Calculated properties

| Compound | Symmetry | System | Theory | Volume per atom [Å³/atom] |
|---|---|---|---|---|
| AgVS2 | P63/mmc | - | r²SCAN | 17.5 |
| TaIrCoCu | F4̄3m, No. 216 | - | vdW-DF-cx | 13.5 |
| UNi₂P₂ | I4/mmm, No. 139 | - | r²SCAN | 14.3 |
| Li3PrPm2Te6 | C2/m | - | r²SCAN+rVV10 | 30.0 |
| Ca₂La₃Fe₂Nb₂P₂N₇ | I4/mmm, No. 139 | - | r²SCAN | 15.7 |
| CH₄N₂O | P2₁2₁2, No. 18 | at 2 GPa | rVV10 | 7.5 |
| Ag₄Sn₃Te₈ | R3̄m, No. 166 | - | r²SCAN+rVV10 | 29.8 |
| Ni8Ru | I4/mmm | - | DFT-LDA | 10.4 |